First-principles data

formula; space group; case; theory; remark; Sommerfeld parameter γ [mJ/(mol K²)]
PdPtBi2O8; P2/m; on the lattice of NiPtBi2O8; PBEsol+DMFT; -; 17.98
Be₃Fe; No. 123; uniaxial [110] strain of -0.8%; PBEsol+DMFT; not the ground state; 21.952
Co4PdPt3; I4/mmm; -; PBEsol+DMFT; -; 226.40
CoMn₄Ta₅; No. 123; at 16 GPa; PBEsol+DMFT; -; 28.27
Rh4Co5; I4/mmm; -; PBEsol+DMFT; -; 80.874
HfNbSn; No. 139; -; PBEsol+DMFT; -; 4.125
LaRuGa5; P4/mmm; -; PBEsol+DMFT; -; 4.935
Co₃Pt; No. 139; uniaxial [001] strain of -1.5%; PBEsol+DMFT; -; 57.28
Ga₂GeNi₂; No. 12; -; PBEsol+DMFT; -; 2.965
VNi3Se4; Ima2; -; PBEsol+DMFT; -; 34.648
HfRu₂Y; No. 123; -; PBEsol+DMFT; -; 4.348
CoGe₂Ni₃; No. 99; lattice fixed to that of PtNi₃Ge₂; PBEsol+DMFT; -; 16.302
Co₄Ni₃Pt₃; No. 65; -; PBEsol+DMFT; -; 180.0
NaO₄Ti₂; No. 44; -; PBEsol+DMFT; -; 3.241
Co₆Si₄Ti; No. 187; at 8 GPa; PBEsol+DMFT; -; 21.92
CoNi₃; No. 194; -; PBEsol+DMFT; -; 97.96